When V_Cu^{×} in stannite-type HgCu2GeTe4 (μ_Cu at the Cu-rich limit) is calculated with r²SCAN, the formation enthalpy is 0.33 eV.
We ran r2SCAN+U, scaled to measurement on trigonal ZnGeTeO6 (space group P312, no. 149) and found that its Mn²⁺ emission energy (r2SCAN+U) is 2.04 eV.
We ran r2SCAN+rVV10 on the (001) surface of InAsSe (space group Pnma) (ending in Se over In) and found that its E_surf is 0.19 J m-2.
When chalcopyrite SnMgAs2 is calculated with DD-RSH-CAM with spin-orbit coupling, the calculated E_g^dir − E_g (DD-RSH-CAM) is 0.00 eV.
We ran HSE06 with spin–orbit coupling on holes in Ba10(PO4)6S (space group P-3) (remark: The holes are so heavy that they may hop rather than move in bands, which the calculation assumes) and found that its Seebeck coefficient at 600 K and a carrier concentration of 1e+18 cm⁻³ is 738 μV K⁻¹, its Seebeck coefficient at 600 K and a carrier concentration of 1e+19 cm⁻³ is 539 μV K⁻¹, its Seebeck coefficient at 600 K and a carrier concentration of 1e+20 cm⁻³ is 340 μV K⁻¹ and its Seebeck coefficient at 600 K and a carrier concentration of 1e+21 cm⁻³ is 128 μV K⁻¹.
When Ta2Mo (space group C2/m) is calculated with r²SCAN, the DOS near E_F (about ±0.2 eV) is 0.927 states/eV per atom, the avg. Fermi velocity v_F is 4.845 10⁵ m/s, the unscreened plasma energy averaged over polarisation directions is 6.718 eV and the orientation-averaged ρλ product is 6.853 10⁻¹⁶ Ω m².
We ran r²SCAN on tetragonal BaB2C2 (space group I4/mcm, no. 140) and found that its energy above hull (E_hull) is 29 meV/atom, its cohesive energy is 6.23 eV per atom and its crystal density is 4.57 g/cm³.
We ran r²SCAN on orthorhombic GaO (space group Imm2, no. 44) and found that its compression modulus is 76 GPa.